Computed values

Formula, Space group, Case, Method, Remark, Result
InMg2AgSe4, Cm, -, r2SCAN and r2SCAN+rVV10, -, static permittivity 9.0
PtZr2H2, I4/mmm, -, SevenNet-0 (machine-learned potential), -, lowest optical phonon at the zone centre (negative if imaginary) 39.87 cm⁻¹
RbCa2Nb3O10, P4/mmm, holes, r2SCAN + SOC, -, highest power factor over relaxation time (300 K) 18 ×10¹⁰ W/(m K² s); highest power factor over relaxation time (600 K) 29 ×10¹⁰ W/(m K² s); highest power factor over relaxation time (900 K) 35 ×10¹⁰ W/(m K² s)
Ba2BiInSe5, Cmc21, -, r2SCAN and r2SCAN+rVV10, signs depend on the cell's orientation, ions' part of the Pockels coefficient (r51) -3.97 pm/V; ions' part of the Pockels coefficient (r42) -0.37 pm/V; ions' part of the Pockels coefficient (r33) -0.81 pm/V; ions' part of the Pockels coefficient (r13) -0.43 pm/V; ions' part of the Pockels coefficient (r23) 0.45 pm/V
orthorhombic Sb2S3(100)/hexagonal ZnO(11-20) heterojunction, -, -, r2SCAN+rVV10 with HSE06 band edges, -, valence offset (film less substrate) 1.72 eV; conduction offset (film less substrate) 0.988 eV
PdNiRbF6, C2, -, r2SCAN+U, -, quadrupole coupling size (Ni) 9.97 MHz; highest NQR line (Ni) 4.99 MHz
In0.125Ga0.875As/Al0.9375Ga0.0625As0.75Sb0.25 on GaAs(001), -, -, HSE06 + SOC, -, electron barrier from the first layer into the second 0.206 eV; hole barrier from the first layer into the second 0.113 eV; calculated first layer's gap 1.09 eV; calculated second layer's gap 1.41 eV
Re(0001) on WO2(111) (tugarinovite structure), -, -, r2SCAN+rVV10, -, work of separation 2.85 J/m²; work of adhesion (at most twice the metal's surface energy) 2.85 J/m²; contact angle 96 degrees; spacing 2.05 Å